1. C₂₂H₁₂S₂ in P2₁: r²SCAN+rVV10 energy above hull 156 meV/atom, cohesive energy 5.61 eV/atom, density 1.54 g/cm³
2. La3AsO7 in Cmcm: r²SCAN energy above hull 127 meV/atom, cohesive energy 6.14 eV/atom, density 6.28 g/cm³
3. HfNpO₆Sr₂ in C2/m: r²SCAN+U energy above hull 30 meV/atom, density 7.67 g/cm³
4. chalcopyrite copper indium telluride: r²SCAN+rVV10 energy above hull 0.0 meV/atom, cohesive energy 3.28 eV/atom, density 6.04 g/cm³, formation energy with spin-orbit coupling -0.326 eV/atom [expt.: cohesive energy 2.78 eV per atom (heat of atomization), density 6.1 g/cm³ (chalcopyrite), formation enthalpy -107.1 kJ/mol]
5. Na2Tl2B10O17 in C2/c: r²SCAN energy above hull 0.0 meV/atom, cohesive energy 6.18 eV/atom, density 3.73 g/cm³, formation energy with spin-orbit coupling -2.413 eV/atom
6. K4BrCl3 in Cmmm: r²SCAN+rVV10 energy above hull 4 meV/atom, cohesive energy 3.35 eV/atom, density 2.26 g/cm³
7. antimony pentafluoride (SbF₅) in I4/m: r²SCAN+rVV10 energy above hull 0.0 meV/atom, cohesive energy 3.64 eV/atom, density 4.55 g/cm³, formation energy with spin-orbit coupling -2.430 eV/atom
8. Al₂CaO₁₀Si₃ in Cc: r²SCAN energy above hull 83 meV/atom, cohesive energy 6.35 eV/atom, density 2.46 g/cm³
9. F₄SnTl₂ in P2₁/m: r²SCAN energy above hull 43 meV/atom, cohesive energy 3.66 eV/atom, density 7.03 g/cm³, formation energy with spin-orbit coupling -2.037 eV/atom
10. olivine iron phosphate in Pnma: r²SCAN+U energy above hull 0.0 meV/atom, density 3.64 g/cm³ [expt.: density 3.69 g/cm³ (η, crystal structure)]
11. hexagonal BaAl2O4 in P63: r²SCAN energy above hull 0.0 meV/atom, cohesive energy 6.27 eV/atom, density 4.07 g/cm³
12. Cl₆MgTlY in P3̄1c: r²SCAN+rVV10 energy above hull 34 meV/atom, cohesive energy 4.03 eV/atom, density 3.35 g/cm³, formation energy with spin-orbit coupling -2.185 eV/atom
13. C₁₇H₁₃CuIN₃S in P1̄: r²SCAN+rVV10 energy above hull 193 meV/atom, cohesive energy 5.14 eV/atom, density 1.96 g/cm³, formation energy with spin-orbit coupling -0.015 eV/atom
14. O₈P₂PbZr in C2/m: r²SCAN energy above hull 19 meV/atom, cohesive energy 5.82 eV/atom, density 4.75 g/cm³, formation energy with spin-orbit coupling -2.618 eV/atom
15. As₄Ba₂CaIn₂ in C2/m: r²SCAN+rVV10 energy above hull 8 meV/atom, cohesive energy 3.75 eV/atom, density 5.43 g/cm³
16. Cs4Zn3F10 in Cmce: r²SCAN energy above hull 0.0 meV/atom, cohesive energy 3.76 eV/atom, density 4.91 g/cm³
17. AuCl₄Fr in C2/c: r²SCAN+rVV10 energy above hull 0.0 meV/atom, density 5.00 g/cm³, formation energy with spin-orbit coupling -1.196 eV/atom
18. K₂O₃Zn₂ in C2/m: r²SCAN energy above hull 6 meV/atom, cohesive energy 3.42 eV/atom, density 4.05 g/cm³
19. As₂Ba₂CuO₈ in P1̄: r²SCAN+U energy above hull 31 meV/atom, density 5.14 g/cm³
20. Dy₂S₅Zr in Pnma: r²SCAN (remark: 4f levels left out) energy above hull 0.0 meV/atom, density 5.90 g/cm³
21. Mg2MnO4 in P4122: r²SCAN+U energy above hull 0.0 meV/atom, density 3.88 g/cm³ [expt.: Mg2MnO4 (Fd-3m): density 3.63 g/cm³]
22. SrPrIO6 in P-31c: r²SCAN (remark: 4f levels left out) energy above hull 76 meV/atom, density 5.28 g/cm³, formation energy with spin-orbit coupling -1.968 eV/atom
23. CoNaO₃Rb in C2/c: r²SCAN+U energy above hull 45 meV/atom, density 4.24 g/cm³
24. C₆H₄CoN₄O₂ in P2₁2₁2₁: r²SCAN+rVV10 energy above hull 276 meV/atom, cohesive energy 5.17 eV/atom, density 2.03 g/cm³